Computed values

In experiments on TiGe2 (Fddd), the band gap is 0 eV (metallic, no gap). PBE gives ZrSi2-type TiGe2 (compare: mixture) a PBE band gap of 0.00 eV.